DFT results

TiTaRhAl (space group P4mm) by DFT-PBEsol → unit cell volume 62.13 Å³, number of formula units Z 1